Calculated properties

LDA predicts that H3CdSCl3 (Pm, monoclinic) (remark: doubtful: it relaxed to a cell whose proportions differ from the given one's by over 8%) has a cell volume V of 133.4 Å³ and a number of formula units Z of 1.
PBE predicts that Zr2N2O (Cc, monoclinic) has a cell volume V (20 atoms) of 261.4 Å³.
r2SCAN+rVV10 gives NaLuMgSe3 (R3m) a cell volume V (hexagonal axes) of 446.4 Å³, a number of atoms in the cell of 18 and a volume per atom of 24.80 Å³.
PET-MAD-S 1.6 (machine-learned potential) gives Ag2AlGaS4 (I-4, tetragonal) a cell volume V of 342.4 Å³ and a number of formula units Z of 2.
PET-OMat-S (machine-learned potential) gives Rh3Al3Si (R-3m, rhombohedral) a cell volume V (hexagonal axes, 21 atoms) of 310.4 Å³ and a volume per atom of 14.78 Å³.
SevenNet-0 (machine-learned potential) predicts that Y2BiO2 (I4/mmm, tetragonal) has a cell volume V (Z = 2) of 208.1 Å³ and a volume per atom of 20.81 Å³.
r2SCAN gives HfTiNb2O6N2 (P-1, triclinic) a cell volume V of 256.8 Å³ and a number of atoms in the cell of 24.
PBEsol gives SrY2Se4 (P2/m, monoclinic) a cell volume V of 205.2 Å³ and a number of atoms in the cell of 7.
MACE-MPA-0 (machine-learned potential) gives K2PbSe2O8 (R-3m, rhombohedral) a cell volume V (hexagonal axes, 39 atoms) of 640.0 Å³.
r2SCAN predicts that NaCu2AsTe4 (I-42m, tetragonal) has a cell volume V (Z = 2) of 473.9 Å³.
BEEF-vdW gives LaAgO2 (R-3m) a cell volume V (hexagonal axes, 12 atoms) of 241.3 Å³.
r2SCAN predicts that Y3Pd (Pnma, orthorhombic) has a cell volume V of 452.0 Å³ and a number of atoms in the cell of 16.
PBE predicts that Na2O2 (P-62m, hexagonal) has a cell volume V of 154.1 Å³ and a number of formula units Z of 3.
r2SCAN predicts that MnIrCoPb (Imm2, orthorhombic) has a cell volume V (Z = 2) of 124.0 Å³.
mBEEF gives Sr2CdO3 (P-3m1, trigonal) a cell volume V (6 atoms) of 95.87 Å³ and a volume per atom of 15.98 Å³.
AM05 gives SnSiO4 (C2221) a cell volume V of 369.3 Å³ and a number of atoms in the cell of 24.